Formula	Space group	Case	Method	Remark	Result
hexagonal TmNiAl	P-62m	-	r²SCAN	-	shear modulus 37.7 GPa; Young's modulus E 101 GPa; Poisson's coefficient ν 0.34; mass density 8.16 g/cm3; bulk modulus (K) 106 GPa; universal elastic anisotropy index 2.4
LaPt2In2	I4/mmm	-	r²SCAN	-	bare plasma frequency ω_pl 5.40 eV; root mean square (RMS) electron velocity on the Fermi surface 6.19 ×10⁵ m/s; ρ·λ 11.0 ×10⁻¹⁶ Ω m²; ħω_p,min 4.69 eV; maximum plasma energy ħω_p 5.71 eV; product of bulk resistivity and mean free path (ρ_0λ) along the optimal axis 9.62 ×10⁻¹⁶ Ω m²
orthorhombic Sc2TiN3	Immm	-	r²SCAN	-	average volume per atom 10.6 Å³ per atom
tetragonal BaUON2	P4/mmm	-	r²SCAN shifted to the HSE06 gap+SOC	-	n_∞ 2.87; electronic contribution to the dielectric constant 8.25; n at 589 nm 3.08; Δn (long-wavelength limit) 0.681; birefringence value (Δn) at λ = 589 nm 0.703; direct absorption onset at α = 1 μm⁻¹ 1.23 eV
tetragonal SrLa2MgRu	P4/mmm	-	r²SCAN	-	absorptive part of the interband relative permittivity at 3 eV 9.0; absorptive part of the interband relative permittivity at 5 eV 4.7
tetragonal HfO2 (100) deposited on hexagonal CaIn2P2 (0001), fit 2	-	-	r²SCAN+rVV10 with HSE06 band edges	-	VBM of HfO2 relative to CaIn2P2 -4.37 eV; CBM of HfO2 relative to CaIn2P2 0.791 eV
trigonal CsGaMo2O8	P-3m1	-	r²SCAN	-	average Cs Bader charge 0.91 e; average Ga Bader charge 2.13 e; average Mo Bader charge 2.74 e; average O Bader charge -1.07 e
Pt6Al8Si	R-3	-	HSE06	-	calculated energy band gap 0.00 eV
cubic diterbium trioxide	Ia-3	at 600 K	r²SCAN	-	phonon frequency at 50% of cumulative κ_lat (grain size 100 nm) 58 cm⁻¹; phonon frequency at 90% of cumulative κ_lat (grain size 100 nm) 139 cm⁻¹
monoclinic CaLaMgTaO6	Pc	-	r²SCAN	signs depend on the cell's orientation	d31 coefficient -0.1 pC/N; d32 coefficient 0.6 pC/N; d33 coefficient -1.0 pC/N; d35 coefficient 1.7 pC/N
cubic Ga8BiAs7	F-43m	at 300 K	r²SCAN	-	percentage ratio of third-order to harmonic forces under classical thermal sampling 16; percentage share of four-phonon interactions in the scattering of heat-conducting phonons 9
hexagonal Pb5V3O12	P6_3/m	gap: HSE06, wavelength: 193, period: 100, width: 30, height: 150	an index that was given by hand	with an index that was given by hand	WGP ER (λ = 193 nm) 26.4 dB; transmission of the wire grid at 193 nm 25 %; index of refraction of the film at 193 nm 2.61; film extinction coefficient at 193 nm 0.75
triclinic Ba6Ga10Al2O23(O2)	P1	-	r²SCAN	-	mass density 4.94 g/cm3; decomposition energy (negative if stable) 30 meV/atom; cohesion energy 5.27 eV/atom
tetragonal vanadium disilicide	I4/mmm	Pb-for-Si substitution (Pb_Si), 1 in 18	vdW-DF3-opt2	doubtful: it includes the strain energy of another functional's geometry	energy of substitution 3.38 eV
rhombohedral Ba3W2O9 (11-20) deposited on TiO2 (100) (P4_2/mnm)	-	-	r²SCAN+rVV10 with HSE06 band edges	-	VBM of Ba3W2O9 relative to TiO2 0.631 eV; CBM of Ba3W2O9 relative to TiO2 2.18 eV
film of orthorhombic Zr3AlN (001) on cubic HfO2 (111)	-	-	r²SCAN+rVV10 with HSE06 band edges	this method failed a lab check: a barrier's change between two metals on one substrate	Φ_Bn 0.87 eV; Φ_Bp 4.56 eV
InGaAlSb2As	Cc	-	PBEsol	-	calculated energy band gap 0.33 eV
cubic MgPdCuAl	F-43m	-	r²SCAN	-	absorptive part of the interband relative permittivity at 0.5 eV 34; absorptive part of the interband relative permittivity at 0.75 eV 9.9; absorptive part of the interband relative permittivity at 1 eV 4.0; absorptive part of the interband relative permittivity at 1.25 eV 1.9; absorptive part of the interband relative permittivity at 1.5 eV 1.2; absorptive part of the interband relative permittivity at 2 eV 2.6
trigonal NaRhS2	P-3m1	-	PET-OMAD-S (machine-learned potential)	-	ΔE_f -0.81 eV/atom
monoclinic Zr2FeSb	P2_1/m	-	r²SCAN	-	mean Bader atomic volume of zirconium 16.3 Å3; mean Bader atomic volume of iron 19.9 Å3; mean Bader atomic volume of antimony 28.9 Å3
non-crystalline Zr-La-Si-O (cation ratio Zr:La:Si = 70:16:14)	-	-	r²SCAN+rVV10	a learned potential made the glass	high-frequency dielectric constant 4.25; ε_s 21.6
orthorhombic PbZrO3 (100) on a tetragonal LaCuOSe (102) substrate	-	-	r²SCAN+rVV10	-	work of separation 1.19 J/m²; shortest distance across the interface 2.13 Å; interface dipole (ID) -0.0697 eV
amorphous Zn43Sn37In20 oxide	-	-	r²SCAN	a learned potential made the glass	low-frequency dielectric constant 16.4
monoclinic Cu2SnTe3	Cm	-	LDA	-	average volume per atom 27.6 Å³ per atom